DFT results

CsF₆HfIn [P312, No. 149]
functional: HSE
computed least direct gap: 5.08 eV
computed band gap with spin-orbit coupling: 4.85 eV
computed least direct gap with spin-orbit coupling: 5.06 eV

LiCd2IO6 [R-3]
functional: HSE
computed least direct gap: 3.36 eV
computed band gap with spin-orbit coupling: 3.36 eV
computed least direct gap with spin-orbit coupling: 3.36 eV

HoPuRb₂Te₄ [P2/m, No. 10]
functional: HSE
remark: 4f levels left out
computed least direct gap: 1.97 eV

Ba₃ClH₅ [Cmcm, No. 63]
functional: HSE
computed least direct gap: 3.49 eV
computed band gap with spin-orbit coupling: 3.38 eV